Computed values

Formula, Symmetry, System, Theory, Lattice thermal conductivity [W m-1 K-1], Isotopically pure lattice thermal conductivity [W m-1 K-1], Lattice contribution to the thermal conductivity with 100 nm grains [W m-1 K-1], Lattice thermal diffusivity α_L [mm²/s], Constant-volume heat capacity [MJ/(m³ K)], Heat-capacity-weighted anharmonic linewidth (% of frequency)
BaIn₂P₂, P6₃/mmc, at a temperature of 600 K, r2SCAN+rVV10, 3.4, 3.4, 2.2, 2.3, 1.47, 2.7